AlB5As6 (space group No. 38); GFN1-xTB (tight binding); unit cell volume 418.2 Å³; number of atoms in the cell 24; volume per atom 17.42 Å³
InGaV2O8 (space group C2/m); SevenNet-l3i5 (machine-learned potential); unit cell volume 317.4 Å³; number of formula units Z 2
BaNbSb2 (space group No. 166); PBEsol; unit cell volume (hexagonal axes, 12 atoms) 344.8 Å³
WMoS3Se (space group No. 156); LDA; unit cell volume 106.1 Å³; number of formula units Z 1
Cd5ZnS6 (space group No. 146); PBEsol; unit cell volume (hexagonal axes) 856.0 Å³; number of formula units Z 3
Si4Ge3Sn (space group Pmm2); PBEsol; unit cell volume 181.8 Å³; number of formula units Z 1
GaAl2BAs4 (space group No. 6); optPBE-vdW; unit cell volume 169.7 Å³; number of formula units Z 1
Hf3O (space group P312); PBEsol; unit cell volume 400.2 Å³; number of atoms in the cell 24
AgTa4S8 (space group No. 156); r2SCAN; unit cell volume 270.0 Å³; number of formula units Z 1
Ca3Hf2Se7 (space group No. 139); HSE06; unit cell volume 655.3 Å³; number of atoms in the cell 24
AuAg2Sn (space group No. 119); PBEsol; unit cell volume 146.3 Å³; number of atoms in the cell 8
TiCoGe (space group No. 189); MACE-MPA-0 (machine-learned potential); unit cell volume (9 atoms) 123.9 Å³
W3Ag2Ni (space group No. 123); r2SCAN; unit cell volume (Z = 1) 90.91 Å³; volume per atom 15.15 Å³
CdMg2O3 (space group No. 8); PBE; unit cell volume 327.5 Å³; number of formula units Z 4
Y4TaN5 (space group No. 87); r2SCAN; unit cell volume 270.2 Å³; number of atoms in the cell 20; volume per atom 13.51 Å³
FeN (space group No. 194); PBE; unit cell volume (Z = 2) 32.33 Å³; volume per atom 8.083 Å³
MnFe3PTe2Cl2 (space group Pc); r2SCAN; unit cell volume 388.8 Å³; number of atoms in the cell 18
InGaNAs (space group No. 160); PBE; unit cell volume (hexagonal axes, Z = 3) 200.8 Å³
RaPd2Bi2 (space group No. 129); r2SCAN; unit cell volume (Z = 2) 273.6 Å³
Na2PtP2 (space group No. 63); LDA; unit cell volume 396.3 Å³; number of formula units Z 4; volume per atom 19.81 Å³
LiTaNi2Sb2 (space group No. 160); r2SCAN; unit cell volume (hexagonal axes) 310.3 Å³; number of atoms in the cell 18; volume per atom 17.24 Å³
Pd2CuIn (space group No. 123); HSE06; unit cell volume (Z = 1) 61.69 Å³
Ag3NiCu2Sn2 (space group Amm2); PBEsol; unit cell volume 253.1 Å³; number of atoms in the cell 16
MnO2 (space group P-31m); r2SCAN+U; unit cell volume (9 atoms) 81.36 Å³